Simulation summary

orthorhombic carnegieite NaAlSiO4, fluorine atom occupying an oxygen lattice site (F_{O}), site 4a at -0.01 0.62 0.71, in the growth that favours it most / r2SCAN with HSE06 band edges (remark: further charges may be stable) / defect formation energy at mid-gap 0.60 eV
amorphous Si24.6Al13.2O48.5N13.7 / DFT (r2SCAN) (remark: a learned potential made the glass) / DC dielectric constant 6.469
ScMn2In4 in I4/mmm / HISS / theoretical band-gap energy 0.00 eV
Hf4NiAs in I422 / DFT (r2SCAN) / mean Bader atomic volume of hafnium 17.9 Å³ / mean Bader atomic volume of nickel 17.6 Å³ / mean Bader atomic volume of arsenic 21.1 Å³